crystal & space group & functional & result \\
\hline
Ga₅AlN₆ & No. 157 & DFT (PBEsol) & cell volume (12 atoms) 134.5 Å³ \\
strontiofluorite (SrF₂) & - & DFT (PBEsol) & volume of the conventional unit cell 191.9 Å³; number of formula units Z 4 \\
PbGe₄O₉ & No. 5 & hybrid DFT (HSE06) & unit cell volume (Z = 2) 358.4 Å³ \\
PbSn₄SeTe₄ & No. 139 & DFT (LDA) & unit-cell volume (Z = 2) 596.5 Å³; volume per atom 29.82 Å³ \\
TiW2N3 & P63mc & DFT (PBEsol) & volume of the unit cell (12 atoms) 139.9 Å³ \\
stannite Cu2HgGeS4 & I-42m & PET-OMat-S (machine-learned potential) & unit cell volume (16 atoms) 326.7 Å³; volume per atom 20.42 Å³ \\
Zn₄RhNi & No. 139 & DFT (r2SCAN) & conventional cell volume 187.8 Å³; number of formula units Z 2; volume per atom 15.65 Å³ \\
ZrNb₂C₂ & No. 71 & SOGGA & unit cell volume (Z = 2) 137.2 Å³ \\
Sc₈Co₂In & No. 44 & DFT (r2SCAN) & cell volume (22 atoms) 458.9 Å³; volume per atom 20.86 Å³ \\
ScAsRu2O6 & C2/m & DFT (PBEsol) & conventional cell volume (20 atoms) 218.5 Å³; volume per atom 10.93 Å³ \\
TiOsAl₂ & No. 216 & SevenNet-l3i5 (machine-learned potential) & cell volume 228.1 Å³; number of atoms in the cell 16; volume per atom 14.25 Å³ \\
PbLa₂O₂ & No. 139 & r²SCAN+rVV10 & cell volume V 239.0 Å³; number of formula units Z 2 \\
antiperovskite Li₃OBr & No. 221 & DFT (r2SCAN) & unit cell volume (5 atoms) 62.00 Å³ \\
CrRh & No. 51 & DFT (PBEsol) & cell volume V 49.82 Å³; number of formula units Z 2; volume per atom 12.46 Å³ \\
Nb₄GaS₈ & No. 216 & DFT (PBEsol) & volume of the conventional unit cell (Z = 4) 974.4 Å³ \\
Ag₃Au & No. 59 & DFT (PBEsol) & cell volume V 134.0 Å³; number of formula units Z 2 \\
TiPd & No. 62 & DFT (r2SCAN) & cell volume V 124.7 Å³; number of formula units Z 4 \\
Sc₁₀Ge₃As₃ & No. 189 & DFT (r2SCAN) & volume of the conventional unit cell 315.8 Å³; number of atoms in the cell 16 \\
SrPdPt₄ & No. 187 & MACE-MPA-0 (machine-learned potential) & volume of the conventional unit cell 114.5 Å³; number of atoms in the cell 6 \\
NbS2Cl2 & Cm & r²SCAN+rVV10 & unit cell volume 422.0 Å³; number of atoms in the cell 20 \\
NiV₂S₄ & No. 12 & DFT (r2SCAN) & unit cell volume (Z = 2) 225.1 Å³ \\
V₄SiN₃ & No. 63 & DFT (r2SCAN) & volume of the unit cell 324.5 Å³; number of atoms in the cell 32 \\
CdHgSe₂ & No. 115 & PBEsol+D3(BJ) & unit cell volume 110.8 Å³; number of atoms in the cell 4 \\
paratellurite (TeO₂) & - & vdW-DF3-opt2 & unit-cell volume (Z = 4) 175.3 Å³; volume per atom 14.61 Å³ \\